Computed values

| Compound | Space group | Case | Theory | Remark | Result | lab value |
|---|---|---|---|---|---|---|
| KCaBi | P4/nmm, No. 129 | - | DFT (PBEsol) | doubtful | mean electronic relative permittivity 7.144; long-wavelength refractive index (mean over directions) 2.673 | - |
| Ga2Se2Te | I41md, No. 109 | - | DFT (PBEsol) | - | mean electronic relative permittivity 7.352; long-wavelength refractive index (mean over directions) 2.712; birefringence (extraordinary less ordinary index) -0.118 | - |
| RbNaAsH | P3m1, No. 156 | - | AK13 | - | mean electronic relative permittivity 3.288; long-wavelength refractive index (mean over directions) 1.813 | - |
| FrLiHgTe2 | I-4m2, No. 119 | - | DFT (r2SCAN) | doubtful | mean electronic relative permittivity 6.697; long-wavelength refractive index (mean over directions) 2.588 | - |
| beta-Ga2O3 | C2/m | +1.5% biaxial strain in the (010) plane | r2SCAN+D3(BJ)-ATM | - | mean electronic relative permittivity 3.812; long-wavelength refractive index (mean over directions) 1.952 | unstrained Ga2O3 (C2/m): electronic permittivity 3.72 (square of refractive index), refractive index 1.84 (single crystal, at 980 nm, lower of two values) |
| CdCN2 | R-3m | +1.2% shear strain between [11-20] and [1-100] | AK13 | - | mean electronic relative permittivity 3.887; long-wavelength refractive index (mean over directions) 1.972 | - |
| BaCa2SrTaNbO9 | P3m1 | - | N12 | - | mean electronic relative permittivity 3.778; long-wavelength refractive index (mean over directions) 1.944; birefringence (extraordinary less ordinary index) -0.189 | - |
| Sr4YSc7O16 | Pm, No. 6 | under 8 GPa | r2SCAN+D3(BJ)-ATM | - | mean electronic relative permittivity 4.179; long-wavelength refractive index (mean over directions) 2.044 | - |
| ordered Al0.5Ga1.5CO | Fmm2, No. 42 | - | DFT (PBEsol) | doubtful | mean electronic relative permittivity 6.366; long-wavelength refractive index (mean over directions) 2.523 | - |
| AlGaP2O8 | Cm | on the lattice of AlGaV2O8 | r2SCAN+D3(BJ) | - | mean electronic relative permittivity 3.541; long-wavelength refractive index (mean over directions) 1.882 | - |
| SrBi2Al2O7 | R32, No. 155 | - | AM05 | - | mean electronic relative permittivity 3.602; long-wavelength refractive index (mean over directions) 1.898; birefringence (extraordinary less ordinary index) -0.156 | - |
| LuO2 | C2/m, No. 12 | - | r2SCAN+D3(BJ)-ATM | - | mean electronic relative permittivity 3.973; long-wavelength refractive index (mean over directions) 1.993 | - |